Calculated properties

With G0W0@HSE06, we obtain for MgTa2N3 in P63/mcm (start: HSE06) a least direct gap by G0W0 from HSE06 of 0.17 eV and an excess of the least direct gap over the band gap by G0W0 from HSE06 of 0.00 eV.